Q: What does r2SCAN give for tetragonal Lu2Cu2O2SeS [No. 99]?
A: The hole effective mass in the ab plane is 0.69 m₀ and the hole effective mass along the c axis is 4.0 m₀.

Task: estimate the r2SCAN result for a barium-for-strontium substitution (Ba_Sr) in hexagonal SrCuP [No. 187] (site fraction 1/8).
Answer: density of states within about 0.4 eV of the Fermi energy 0.204 states/eV per atom

Task: estimate the r2SCAN result for orthorhombic Ca3Cu2Ga3 [No. 63].
Answer: Im ε_inter at ħω = 0.5 eV 89, Im ε_inter at ħω = 0.75 eV 62, Im ε_inter at ħω = 1 eV 33, Im ε_inter at ħω = 1.25 eV 20, Im ε_inter at ħω = 1.5 eV 18 and Im ε_inter at ħω = 2 eV 17

Q: What does r2SCAN+U give for trigonal KCoRhF6 [No. 149]?
A: The V/N is 15.8 Å³ per atom.

Task: estimate the BEEF-vdW result for monoclinic Mo2InGaO6 [No. 6].
Answer: density of states within about 0.2 eV of the Fermi energy 0.301 states/eV per atom and highest spin moment of any atom 2.110 μ_B

Task: estimate the r2SCAN result for monoclinic Na2Pr4O2Cl9 [No. 11].
Answer: vibrational contribution to the free energy at 50 K 31 meV per atom, vibrational contribution to the free energy at 100 K 27 meV per atom, vibrational contribution to the free energy at 200 K 6 meV per atom, vibrational contribution to the free energy at 298 K -25 meV per atom, vibrational contribution to the free energy at 600 K -163 meV per atom and vibrational contribution to the free energy at 1000 K -406 meV per atom

Task: estimate the r2SCAN result for the hexagonal GdZnTl(10-12) surface [No. 194] (top layer ZnTl, then 2 Gd).
Answer: μ_loc (topmost Gd atoms) 7.20 μ_B

Task: estimate the mBEEF result for TaRuO4 [Cmmm].
Answer: magnetization M 0.17 Bohr magnetons per atom

Q: What does r2SCAN give for Fr4RbHg3F12 [Im-3m]?
A: The Fr RMS displacement per axis at 298 K is 0.156 Å, the Rb RMS displacement per axis at 298 K is 0.114 Å, the Hg RMS displacement per axis at 298 K is 0.107 Å and the F RMS displacement per axis at 298 K is 0.193 Å.

Task: estimate the r2SCAN result for orthorhombic Sc3Zr13 [No. 38].
Answer: electronic DOS at the Fermi energy 0.72 per eV per atom

Q: What does r2SCAN give for trigonal Tl2Ba3UO9 [No. 164]?
A: The V/N is 16.5 Å³ per atom.

Q: What does r2SCAN+rVV10 with HSE06 band edges give for MgI2(0001) (P-3m1) covered by Cu(111) (Fm-3m) (remark: this method failed a lab check: a barrier's change between two metals on one substrate)?
A: The n-type Schottky barrier is 1.14 eV and the p-type Schottky barrier is 3.00 eV.

Q: What does MN15-L give for cubic Fe2GaV [No. 225] (-1.5% biaxial strain parallel to (001))?
A: The calculated band gap is 0.15 eV.

Task: estimate the HSE06 result for the (100) surface of TiPd5Cu2 [I4/mmm] (9.8 Å film).
Answer: density of states within about 0.2 eV of the Fermi energy 0.240 states/eV per atom

Q: What does r2SCAN give for orthorhombic Y3Ag4Ge4 [No. 71]?
A: The average Bader charge of Y is 1.70 e, the average Bader charge of Ag is -0.41 e and the average Bader charge of Ge is -0.86 e.

Q: What does r2SCAN give for orthorhombic Li3Cu3Ta2S8 [No. 23]?
A: The effective hole mass parallel to a is 0.90 m₀ and the hole effective mass along the c axis is 25 m₀.

Q: What does r2SCAN shifted to the HSE06 gap give for monoclinic AgCrTiS4 [No. 10]?
A: The calculated absorption onset relative to the band gap is 0.03 eV, the direct absorption edge (α = 10 μm⁻¹) is 1.53 eV, the direct-transition absorption coefficient α(589 nm) is 33 per μm and the ideal solar cell efficiency for a 0.5 μm thick absorber with direct absorption only is 22.6 %.

Q: What does r2SCAN+rVV10 give for cubic InSn2Bi [No. 225]?
A: The Im ε_inter at ħω = 0.5 eV is 66, the Im ε_inter at ħω = 0.75 eV is 41, the Im ε_inter at ħω = 1 eV is 30, the Im ε_inter at ħω = 1.25 eV is 24, the Im ε_inter at ħω = 1.5 eV is 22 and the Im ε_inter at ħω = 2 eV is 26.

Q: What does r2SCAN give for ScMg3Pd6 [P21/m]?
A: The ρλ along the worst axis is 27.6 ×10⁻¹⁶ Ω m².

Task: estimate the HSE06 result for Ra2SrTi3O9 [Cmm2].
Answer: calculated band gap 3.35 eV

Task: estimate the r2SCAN result for Mg6ScZr5N12 [I-4m2].
Answer: B_0 192 GPa

Q: What does r2SCAN+rVV10 give for tetragonal NaAg3Cl4 [No. 121]?
A: The main component V_zz of the EFG tensor at Na is 1.08 ×10²¹ V/m², the EFG asymmetry (Na) is 0.00, the Na NQCC (absolute value) is 2.72 MHz, the highest Na NQR frequency is 1.36 MHz, the main component V_zz of the EFG tensor at Cl is -6.98 ×10²¹ V/m² and the EFG asymmetry (Cl) is 0.70.

Task: estimate the r2SCAN+rVV10 result for an Au(100) contact to 1L α-In2Se3 (octahedral In down).
Answer: unrelaxed work of separation W_sep 0.788 J/m^2, interlayer spacing at the contact 2.44 Å, WF of the contact 5.17 eV and E_vac(with sheet) − E_vac(without sheet) -1.27 eV

Task: estimate the r2SCAN+rVV10 result for α-TcCl3.
Answer: vibrational contribution to the free energy at 50 K 38 meV per atom, vibrational contribution to the free energy at 100 K 35 meV per atom, vibrational contribution to the free energy at 200 K 19 meV per atom, vibrational contribution to the free energy at 298 K -8 meV per atom, vibrational contribution to the free energy at 600 K -131 meV per atom and vibrational contribution to the free energy at 1000 K -352 meV per atom

Q: What does r2SCAN+rVV10 give for K(110) on B-ended TaB2(0001) (aluminium diboride structure)?
A: The interfacial cleavage energy is 1.61 J/m^2, the work of adhesion W_ad (at most 2γ_metal) is 0.26 J/m^2, the wetting angle is 0 deg and the metal–substrate distance is 2.49 Å.

Q: What does r2SCAN+rVV10 with HSE06 band edges give for a PrAlO3(10-14) (R-3c)/GaN(110) (F-43m) stack (remark: 4f levels left out)?
A: The valence band offset of PrAlO3 with respect to GaN is -1.91 eV and the conduction band offset of PrAlO3 with respect to GaN is 0.53 eV.

Q: What does r2SCAN give for tetragonal Sr6ZnAl [No. 139]?
A: The cohesive energy (E_coh) is 2.06 eV/atom and the density is 3.01 g/cm^3.

Q: What does r2SCAN give for monoclinic CuNiSe2 [No. 7]?
A: The electronic DOS at the Fermi energy is 0.49 per eV per atom.

Task: estimate the r2SCAN+rVV10 result for triclinic C14H14N2O4 [No. 2].
Answer: electron effective mass at 14° from the b axis 2.5 m₀ and m_e* at 15° from the (100) plane normal 7.2 m₀

Task: estimate the r2SCAN+U result for MgCo3FeO8 [C2/m].
Answer: bulk modulus B 104 GPa

Task: estimate the HSE06+D3 result for Ga2Te3 [Cc].
Answer: calculated band gap 1.30 eV
In experiments on Ga2Te3 (defect zincblende, F-43m), the band gap is 1.35 eV.

Task: estimate the r2SCAN result for amorphous Co71P18Mo6B5 (remark: a learned potential made the glass).
Answer: harmonic c_V at 100 K 0.227 J/g·K, harmonic c_V at 150 K 0.315 J/g·K, harmonic c_V at 200 K 0.365 J/g·K, harmonic c_V at 250 K 0.394 J/g·K, harmonic c_V at room temperature 0.413 J/g·K and harmonic c_V at 400 K 0.434 J/g·K